Formula  Space group  System  Theory  Remark  Result
Bi₂Se₃ monolayer contacted by Tl(101̄0)  -  -  r2SCAN+rVV10  -  energy per unit area to separate the interface into unrelaxed slabs 0.508 J/m²; interlayer distance 2.667 Å; WF of the contact 3.715 eV; vacuum level shift on adding the 2D layer 0.844 eV
Ba₂TeF₂  #139  -  r2SCAN meta-GGA  -  computed band-gap energy 2.71 eV
ZnAs₂  #98  -  r2SCAN meta-GGA  -  abs(CQ) for As 112 MHz; highest NQR transition frequency for As 63.4 MHz
GaAl3As2PSb  Pm  -0.5% biaxial strain in the (001) plane  PET-OMAD-S (machine-learned potential)  without LO-TO splitting  highest phonon wavenumber at q = 0 (without LO–TO splitting) 399 cm⁻¹
AgMgAsO₄  #82  300 K  r2SCAN meta-GGA  -  lattice thermal conductivity κL in the a direction 2.0 W m⁻¹ K⁻¹; κL along b 2.0 W m⁻¹ K⁻¹; κL,c 1.8 W m⁻¹ K⁻¹
GaSnBiTe  #160  -  r2SCAN+rVV10  -  interband imaginary permittivity ε″ at 0.5 eV 1.6; interband imaginary permittivity ε″ at 0.75 eV 2.0; interband imaginary permittivity ε″ at 1 eV 1.9; interband imaginary permittivity ε″ at 1.25 eV 1.7; interband imaginary permittivity ε″ at 1.5 eV 2.7; interband imaginary permittivity ε″ at 2 eV 11
BaYZn₃CoO₇  #36  -  r2SCAN+U  -  NN Co–O separation 1.84 Å; NN Zn–O separation 1.92 Å; NN Y–O separation 2.22 Å; NN Ba–O separation 2.86 Å
YRuSi₂  #62  -  r2SCAN meta-GGA  -  average volume per atom 17.4 Å^3/atom
Na₃CePa₂Te₆  #12  -  r2SCAN+rVV10  -  Fermi-level density of states 0.60 per eV per atom
ErAgSi  #189  p-type conduction  HSE06 hybrid DFT  -  peak relaxation-time-normalized power factor at 300 K 6.8 ×10¹⁰ W/(m K² s); peak relaxation-time-normalized power factor at 600 K 13 ×10¹⁰ W/(m K² s); peak relaxation-time-normalized power factor at 900 K 18 ×10¹⁰ W/(m K² s)
LiBeAs  P4/nmm  (100) surface, ending in half a plane of LiBeAs over LiBeAs, from the bulk band edges  HSE06 hybrid DFT  -  surface ionization energy 4.57 eV
CrN₂  #187  300 K  r2SCAN meta-GGA  -  median mean free path (MFP) of heat-conducting phonons 170 nm; median group velocity of heat-carrying phonons 6.2 km/s; median lifetime of heat-carrying phonons 24 ps